First-principles data

| Formula | Space group | System | experiment | Theory | Remark | Result |
|---|---|---|---|---|---|---|
| B2 NiGa | Pm-3m | - | - | r2SCAN meta-GGA | - | phonon cutoff frequency 248 cm^-1; arithmetic mean of the phonon frequencies 158 cm^-1; Debye temperature from the mean phonon frequency 303 K; largest phonon band gap 0 cm^-1; zero-point energy 29.4 meV/atom; heat capacity per unit mass at constant volume and 298 K 0.368 kJ/(kg K) |
| PbFeO(BO$_{3}$) | Pnma | - | - | r²SCAN+U | - | minimum B–O interatomic distance 1.38 Å; minimum Fe–O interatomic distance 1.94 Å; minimum Pb–O interatomic distance 2.34 Å |
| WCrAsO | P4/nmm | - | - | r2SCAN meta-GGA | - | minimum Cr–O interatomic distance 1.97 Å; minimum Cr–As interatomic distance 2.53 Å; minimum W–As interatomic distance 2.59 Å |
| FrRbAg2Te2 | P-3m1 | at 3 GPa | - | r2SCAN meta-GGA | - | softest optical mode frequency at q = 0 (negative if unstable) 45.86 cm^-1 |
| MnNi$_{2}$Ga$_{3}$ | P4/mmm | - | - | r2SCAN meta-GGA | metallic, and in good metals electrons carry most of the heat | Pugh ratio (K/G) 2.44; longitudinal elastic wave velocity (v$_{l}$) 5.04 km/s; transverse speed of sound 2.60 km/s; average speed of sound 2.91 km/s; characteristic Debye temperature Θ 372 K; κ$_{min}$ 1.1 W/(m·K) |
| cubic scandium oxide | - | interstitial W | - | DD-RSH-CAM | further charges may be stable | zero-phonon line (ZPL) for hole capture at q = +2 3.89 eV; Franck-Condon shift d$_{FC}$ for capture of a hole by a center of charge +2 0.89 eV; mean phonon energy ħω for hole capture at q = +2 75 meV; lower bound to the Huang-Rhys S factor for hole capture at a centre in charge state +2 11.9; classical NMP hole-capture barrier (initial charge state +2) 2.51 eV; peak photon energy emitted if hole capture by the +2 charge state is radiative 2.99 eV |
| fcc cadmium(100) slab | - | - | Cd (phase not stated): work function 4.08 eV (average of widely scattered measurements) | r2SCAN meta-GGA | - | work function Φ 3.88 eV |
| Ca$_{3}$Mg$_{2}$ | P4/mbm | - | - | r2SCAN meta-GGA | - | bulk resistivity times mean free path along the axis where the product is largest 14.1 ×10⁻¹⁶ Ω m² |
| Y$_{2}$Pt$_{3}$ZnGe$_{4}$ | P-4m2 | - | - | r2SCAN meta-GGA | - | electronic DOS at the Fermi energy 0.27 per eV per atom |
| Ga$_{2}$Al$_{2}$As$_{2}$O$_{9}$ | Pbam | T/K = 300 | - | r2SCAN meta-GGA | - | intragranular κ$_{lat}$ along the a axis (grain size 100 nm) 3.0 W/(m·K); lattice thermal conductivity along the b axis within a single 100 nm grain 3.3 W/(m·K); κ$_{L}$ ∥ c (within one 100 nm grain) 5.2 W/(m·K) |
| Cs$_{2}$Cu$_{2}$AuBr$_{6}$ | C2/m | - | - | r²SCAN+rVV10 | - | minimum Cu–Br interatomic distance 2.32 Å; minimum Au–Br interatomic distance 2.61 Å; minimum Cs–Br interatomic distance 3.60 Å |
| Cu3Ir4O12 | Im-3 | - | - | r2SCAN meta-GGA | - | mean atomic volume 10.5 Å³ per atom |